First-principles data

formula, space group, functional, result
FeRuCaP2, #119, r²SCAN, conventional cell volume 153.5 Å³; number of atoms in the cell 10
Pt8Fe, #139, r²SCAN, volume of the conventional unit cell 270.3 Å³; number of formula units Z 2
LiNbO3-type SnZnO3, #161, r²SCAN, "volume of the conventional unit cell (hexagonal axes, 30 atoms) 337.2 Å³; volume per atom 11.24 Å³"
Mg2SSe, #122, N12, unit-cell volume 378.7 Å³; number of formula units Z 4
CaCo2O3, Cmmm, GGA-PBEsol, unit cell volume 133.9 Å³; number of atoms in the cell 12
Mo2ReTi5, #25, GGA-PBEsol, cell volume (Z = 1) 125.4 Å³; volume per atom 15.67 Å³
Pb2SrBaS4, #10, r²SCAN, unit cell volume 228.7 Å³; number of formula units Z 1; volume per atom 28.59 Å³
CaVHO2, P4/mmm, r²SCAN, unit cell volume 52.40 Å³; number of formula units Z 1